Calculations on Ca6Ag5Sn (Immm) with r2SCAN meta-GGA yield a bulk modulus of 41 GPa.

Calculations on C<sub>11</sub>H<sub>14</sub>ClNO<sub>2</sub> (No. 4) with r2SCAN+rVV10 shifted to the HSE06 gap yield an onset of direct absorption at 1 per μm of 5.23 eV, a calculated onset above band gap of 0.13 eV, an onset of direct absorption at 10 per μm of 5.23 eV, a direct absorption at 589 nm of 0.00 per μm and an efficiency of an ideal solar cell 0.5 μm thick by direct absorption of 0.0 %.

With DD-RSH-CAM, we obtain for the O vacancy (V<sub>O</sub>) in paralstonite barium calcium carbonate (6g site at (0.19, 0.51, 0.64)) (remark: further charges may be stable) a transition level above valence band (+2/+1) of 3.56 eV, a transition level below conduction band (+2/+1) of 5.44 eV, a transition level above valence band (+1/0) of 4.48 eV and a transition level below conduction band (+1/0) of 4.52 eV.

With r2SCAN meta-GGA, we obtain for AuGeS (No. 31) a mean interband ε2 from 800 to 2500 nm of 14.

With r2SCAN meta-GGA, we obtain for RaRhF6 (R-3m) a mean electron mass of 23.00 m_e.

With r2SCAN+rVV10, we obtain for the cubic Cu<sub>3</sub>VS<sub>4</sub> (110)/hexagonal WS<sub>2</sub> (0001) interface a shortest distance across of 2.18 Å.

With r2SCAN meta-GGA, we obtain for Sr<sub>4</sub>YMg<sub>5</sub> (No. 123) a net moment of 0.02 μB/atom.

With r2SCAN+rVV10, we obtain for HfGeSe3 (Pnma) an energy of the cheapest swap of two unlike atoms of 2.23 eV.

Calculations on Na<sub>4</sub>Fe<sub>3</sub>AlO<sub>8</sub> (No. 1) with r2SCAN meta-GGA yield a largest atomic moment of 3.61 μB, a magnetisation of 0.00 T and a lead of parallel spins over the best other order of -279 meV per magnetic atom.

Calculations on RbMnBrCl2 (R-3m) with r2SCAN+U+rVV10 yield a distance to the next valence band of its spin of 0.00 eV.

Calculations on CrCo<sub>2</sub>Ir (No. 63) with r2SCAN + spin-orbit coupling yield an orbital moments (spins along c, Co) of 0.079 μB, an orbital moments (spins along a, Cr) of 0.026 μB and an orbital moments (spins along a, Co) of 0.080 μB.

Calculations on Co and Ga on each other's sites in Co<sub>3</sub>GaC (No. 221) (charge: 0) with r2SCAN meta-GGA yield an energy to exchange two nearby atoms of 2.60 eV.

With r2SCAN meta-GGA, we obtain for K<sub>2</sub>Mg[B<sub>6</sub>O<sub>7</sub>(OH)<sub>6</sub>]<sub>2</sub>·4H<sub>2</sub>O (No. 2) a volume of 9.1 Å³/atom.

With r2SCAN+rVV10, we obtain for C<sub>20</sub>H<sub>16</sub>Cl<sub>2</sub>N<sub>2</sub>O<sub>4</sub>Zn<sub>2</sub> (No. 2) a calculated band gap of 3.66 eV.

Calculations on C5H16ClN2O4PPd (P-1) with r2SCAN+rVV10 yield a mean Bader basin volume (Cl) of 29.5 Å³.

With r2SCAN meta-GGA, we obtain for Y<sub>2</sub>Ir<sub>2</sub>Ga (No. 71) a field gradient Vzz (Y) of -7.29 ×10²¹ V/m², a field gradient's asymmetry (Y) of 0.36, a field gradient Vzz (Ga) of 13.7 ×10²¹ V/m², a field gradient's asymmetry (Ga) of 0.56, a quadrupole coupling size (Ga) of 56.5 MHz and a highest NQR line (Ga) of 29.7 MHz.

With r2SCAN meta-GGA, we obtain for BiInO<sub>2</sub> (No. 166) a nearest neighbours (In–O) of 2.21 Å and a nearest neighbours (Bi–O) of 2.38 Å.

With a dielectric-dependent hybrid + spin-orbit coupling, we obtain for the β-Ga<sub>2</sub>O<sub>3</sub>/β-Al<sub>0.5</sub>In<sub>0.25</sub>Ga<sub>1.25</sub>O<sub>3</sub> heterojunction, coherently strained to (−201)-oriented β-Ga<sub>2</sub>O<sub>3</sub> an electron barrier from the first layer into the second of 0.281 eV, a calculated first layer's gap of 5.05 eV and a calculated second layer's gap of 5.18 eV.

With r2SCAN+rVV10, we obtain for Bi<sub>2</sub>Sn<sub>2</sub>Te<sub>5</sub> (No. 164) a mean phonon frequency (Bi) of 66 cm-1, a mean phonon frequency (Sn) of 76 cm-1 and a mean phonon frequency (Te) of 89 cm-1.

With r2SCAN+rVV10, we obtain for amorphous Hf82Sc12Si6 oxynitride with 30% N (remark: a learned potential made the glass; this method failed its lab check; its conductivities tend to be low) a Allen-Feldman thermal conductivity at 300 K of 0.795 W/(m K) and a thermal diffusivity at 300 K of 0.324 mm²/s.

With DFT (PBEsol), we obtain for Zn3V2O8 (P-1) a lowest optical phonon at the zone centre (negative if imaginary) of 61.68 cm⁻¹.

Calculations on Cu5MoCl12 (C2/m) with r2SCAN+U+rVV10 yield a states at the Fermi level per eV per atom of its element (Cu 3d) of 0.69, a states at the Fermi level per eV per atom of its element (Mo 4d) of 0.084 and a states at the Fermi level per eV per atom of its element (Cl 3p) of 0.17.

Calculations on C<sub>6</sub>H<sub>2</sub>CdN<sub>2</sub>O<sub>4</sub> (No. 14) with r2SCAN+rVV10 yield an energy above hull of 202 meV/atom, a cohesive energy of 5.43 eV/atom and a density of 2.86 g/cm³.

With r2SCAN meta-GGA, we obtain for Ag<sub>2</sub>CdSiS<sub>3</sub>Te (No. 8) a volume of 24.2 Å³/atom.

With r2SCAN meta-GGA, we obtain for Cs<sub>3</sub>Ga<sub>2</sub>F<sub>9</sub> (No. 194) a mean on site force constant (Cs) of 37 N/m, a mean on site force constant (Ga) of 376 N/m and a mean on site force constant (F) of 116 N/m.

With r2SCAN meta-GGA, we obtain for Ca<sub>2</sub>Pd<sub>4</sub>In<sub>3</sub> (No. 12) a volume of 21.7 Å³/atom.

With r2SCAN+rVV10, we obtain for La<sub>8</sub>Bi<sub>5</sub>Se (No. 82) a resistivity times mean free path along worst axis of 45.6 ×10⁻¹⁶ Ω m² and a spin polarisation of current of -11 %.

With HSE06 hybrid DFT, we obtain for the Ta vacancy (V<sub>Ta</sub>) in silver tantalate (AgTaO<sub>3</sub>) (No. 167) a transition level above valence band (+3/-3) of 0.91 eV, a transition level below conduction band (+3/-3) of 2.46 eV, a transition level above valence band (-3/-4) of 1.05 eV, a transition level below conduction band (-3/-4) of 2.33 eV, a transition level above valence band (-4/-5) of 1.13 eV and a transition level below conduction band (-4/-5) of 2.25 eV.

With SOGGA, we obtain for potassium hexafluoroosmate(V) (KOsF<sub>6</sub>) (No. 148) a calculated band gap of 1.18 eV.

Calculations on Cs<sub>2</sub>RbUSe<sub>4</sub> (No. 10) with r2SCAN+rVV10 shifted to the HSE06 gap yield a refractive index at 589 nm (at 50° from a) of 2.25, a refractive index at 589 nm (at 33° from c) of 2.46 and a refractive index at 589 nm (along b) of 2.64.

Calculations on a neutral Pt vacancy in Mo6PtAg (Pm-3) (32-atom cell, from the pure elements) with DFT (PBEsol) yield a defect formation energy of 3.90 eV.

With r2SCAN+rVV10, we obtain for the (0001) TlBi<sub>2</sub> surface (No. 191) (terminated by 2 Bi, with Tl beneath) a work function of 3.92 eV.